{"formula": "Mg2YIr2", "sg": "I4/mmm", "xc": "hybrid DFT (HSE06)", "remark": "without LO-TO splitting", "ω_max(Γ) [cm⁻¹]": 350}
{"formula": "K3Tl3PtO8", "sg": "R-3m", "xc": "hybrid DFT (HSE06)", "calculated energy band gap [eV]": 2.18}
{"formula": "orthorhombic germanium monosulfide", "sg": "Pnma", "xc": "r²SCAN+SOC", "ratio of a-axis electrical conductivity to relaxation time at 600 K without doping [×10¹⁸ per Ω m s]": 4.7e-05, "ratio of a-axis electrical conductivity to relaxation time at 900 K without doping [×10¹⁸ per Ω m s]": 0.0064, "undoped electrical conductivity over relaxation time along the b axis at 600 K [×10¹⁸ per Ω m s]": 1.4e-05, "undoped electrical conductivity over relaxation time along the b axis at 900 K [×10¹⁸ per Ω m s]": 0.0024, "intrinsic electrical conductivity in the c direction divided by the relaxation time at 600 K [×10¹⁸ per Ω m s]": 1.9e-05, "intrinsic electrical conductivity in the c direction divided by the relaxation time at 900 K [×10¹⁸ per Ω m s]": 0.0032}
{"formula": "Sc2IrPt", "sg": "Fm-3m", "xc": "DFT (r2SCAN)", "interband imaginary permittivity ε″ at 3 eV": 5.9, "interband imaginary permittivity ε″ at 5 eV": 16}
{"formula": "KCeGaS4", "sg": "P21/m", "xc": "r²SCAN+rVV10", "DOS effective mass m_d* of the conduction band [m_0]": 24, "conduction band effective density of states N_c at 300 K [cm^-3]": 3e+21, "ΔE to next CB [eV]": 0.00, "effective mass of a hole (m*_h) [m_0]": 0.61, "valence-band density-of-states effective mass [m_0]": 1.0, "hole effective density of states (Nv) at 300 K [cm^-3]": 2.6e+19}
{"formula": "K2NaIn3I6", "sg": "C2/m", "xc": "r²SCAN+rVV10", "ΔH_f [eV per atom]": -1.02}
{"formula": "ThMn2Ge2", "sg": "I4/mmm", "xc": "DFT (r2SCAN)", "vibrational free energy at 50 K [meV/atom]": 30, "vibrational free energy at 100 K [meV/atom]": 26, "vibrational free energy at 200 K [meV/atom]": 6, "vibrational free energy at 298 K [meV/atom]": -24, "vibrational free energy at 600 K [meV/atom]": -160, "vibrational free energy at 1000 K [meV/atom]": -400}
{"formula": "Pd2Au5Al", "sg": "Pbam", "xc": "DFT (r2SCAN)", "DOS at the Fermi level (SOC included) [per eV per atom]": 0.28}